Mn7VB8 (P-1), middle impurity pair by PET-OMat-S (machine-learned potential) → pair binding energy (negative = bound) 0.082 eV